DFT results

DFT-r2SCAN run on Mg2InSbN4(010) in Pmn2_1, #31, Mg2N2-terminated, with InSbN beneath finished: filled surface-state level above E_v = 0.16 eV, tensile surface stress τ averaged over in-plane directions = -0.5 N/m
DFT-r2SCAN run on La4Al2O9(20-1) in P2_1/c, #14, AlO2-terminated, with La4O5 beneath finished: filled surface-state level above E_v = 0.44 eV, depth of empty surface states below the conduction band minimum = 0.65 eV, tensile surface stress τ averaged over in-plane directions = 0.1 N/m
r2SCAN+rVV10 run on ordered Cs0.4Li0.6I(001) in C2/m, #12, terminated by a half layer of I, with I and Li beneath finished: filled surface-state level above E_v = 0.51 eV, tensile surface stress τ averaged over in-plane directions = -0.1 N/m
DFT-r2SCAN run on half-Heusler ZrCoBi(110), ZrCoBi-terminated, with ZrCoBi beneath finished: filled surface-state level above E_v = 0.14 eV, depth of empty surface states below the conduction band minimum = 0.62 eV, tensile surface stress τ averaged over in-plane directions = 1.4 N/m
DFT-r2SCAN run on PbCl2-type calcium fluoride(100), F-terminated, with F and 2 Ca beneath finished: filled surface-state level above E_v = 0.37 eV, depth of empty surface states below the conduction band minimum = 1.19 eV, tensile surface stress τ averaged over in-plane directions = 1.8 N/m
DFT-r2SCAN run on cubic Pb2MgTeO6(100), terminated by a half layer of Pb2O2, with MgTeO4 beneath finished: filled surface-state level above E_v = 0.35 eV, tensile surface stress τ averaged over in-plane directions = 1.5 N/m
DFT-r2SCAN run on Ca2ZrO4 in Pbam, (111) surface, ending in 2 O over CaO finished: filled surface-state level above E_v = 0.26 eV, depth of empty surface states below the conduction band minimum = 0.47 eV, tensile surface stress τ averaged over in-plane directions = 0.2 N/m
r2SCAN+rVV10 run on Cs2TaCl6(331) in Fm-3m, #225, terminated by 2 Cl, with CsCl beneath finished: filled surface-state level above E_v = 0.20 eV, tensile surface stress τ averaged over in-plane directions = 0.2 N/m
r2SCAN+rVV10 run on CsCuBr3 (cesium copper tribromide) in C222_1, #20, (001) slab, terminated by a half layer of CsBr, with Br beneath finished: filled surface-state level above E_v = 0.10 eV, depth of empty surface states below the conduction band minimum = 0.14 eV, tensile surface stress τ averaged over in-plane directions = 0.1 N/m
r2SCAN+U run on Ba2NiTeO6(11-20) in R-3m, #166, terminated by 2 O, with Ba2NiTeO2 beneath finished: filled surface-state level above E_v = 0.41 eV, depth of empty surface states below the conduction band minimum = 0.13 eV, tensile surface stress τ averaged over in-plane directions = -0.1 N/m
DFT-r2SCAN run on Ba2Cu2Cd2S5 in C2/m, (10-1) surface, ending in Cd over S finished: filled surface-state level above E_v = 0.16 eV, tensile surface stress τ averaged over in-plane directions = 0.6 N/m